{"compound": "tetragonal Ca₂AlBiO₆", "space_group": "No. 87", "method": "SevenNet-0 (machine-learned potential)", "volume of the unit cell [Å³]": 244.6, "number of atoms in the cell": 20}
{"compound": "monoclinic Al₃W₂Mo", "space_group": "No. 10", "method": "DFT-HSE06", "volume of the unit cell (6 atoms) [Å³]": 92.46}